DFT results

Crystal & Space group & Functional & Result \\
\hline
Mg4Cu3AuSn4 & P-43m & DFT (PBE) & conventional cell volume 252.3 Å³; number of atoms in the cell 12 \\
trigonal Zn₄Ta₂O₉ & P3̄c1, trigonal & HSEsol & cell volume 320.7 Å³; number of atoms in the cell 30; volume per atom 10.69 Å³ \\
orthorhombic NbSe₅ & Cmcm, orthorhombic & r2SCAN+rVV10 & cell volume V 598.3 Å³; number of formula units Z 4; volume per atom 24.93 Å³ \\
monoclinic Ca₂As₅P & Cm, monoclinic & optB88-vdW & unit cell volume 372.7 Å³; number of formula units Z 2 \\
tetragonal TiO₂ (titanium dioxide) & P4₂/nmc, tetragonal & DFT (PBE) & conventional cell volume 61.39 Å³; number of atoms in the cell 6 \\
Ca2AlTaO6 & P4/mmm & DFT (PBE) & unit cell volume 117.6 Å³; number of atoms in the cell 10 \\
chalcopyrite cadmium silicon arsenide & I4̄2d, tetragonal & PET-OMAD-S+D3(BJ) (machine-learned potential) & unit cell volume 368.0 Å³; number of formula units Z 4 \\
orthorhombic KCuTiSe₃ & Cmcm, orthorhombic & HSE06 hybrid DFT & unit cell volume 552.5 Å³; number of formula units Z 4 \\
ScRhIn5 & P4/mmm & DFT (PBEsol) & unit cell volume 149.3 Å³; number of formula units Z 1; volume per atom 21.33 Å³ \\
ilmenite-type MgGeO3 & R-3 & r2SCAN meta-GGA & volume of the unit cell (hexagonal axes) 291.0 Å³; number of formula units Z 6 \\
rhombohedral BaHfH₆ & R3̄m, rhombohedral & PET-OMat-S (machine-learned potential) & volume of the unit cell (hexagonal axes) 224.4 Å³; number of atoms in the cell 24 \\
rhombohedral Mg₂Cd₂Se₃Te & R3m, rhombohedral & r2SCAN meta-GGA & unit cell volume (hexagonal axes) 699.3 Å³; number of formula units Z 3 \\
TlFeOF2 & P4/mmm & r2SCAN+U & unit-cell volume (Z = 1) 68.05 Å³; volume per atom 13.61 Å³ \\
γ-lithium aluminate & - & DFT (PBEsol) & cell volume (Z = 4) 169.5 Å³ \\
orthorhombic Hf₃MnB₇ & Cmcm, orthorhombic & r2SCAN meta-GGA & cell volume 427.7 Å³; number of formula units Z 4; volume per atom 9.720 Å³ \\
Sn4SSe2Te & Cmmm & DFT-LDA & unit cell volume 425.1 Å³; number of formula units Z 2; volume per atom 26.57 Å³ \\